CsCoGaRuO₆ (No. 20) by r2SCAN+rVV10 → cell volume (Z = 4) 623.2 Å³
TaGe2 (P6222) by r2SCAN → volume of the conventional unit cell (Z = 3) 144.4 Å³
VN (No. 166) by PBEsol → unit-cell volume (hexagonal axes, 42 atoms) 350.3 Å³
cubic K₂Sn₂O₃ by r2SCAN → unit cell volume (28 atoms) 584.6 Å³, volume per atom 20.88 Å³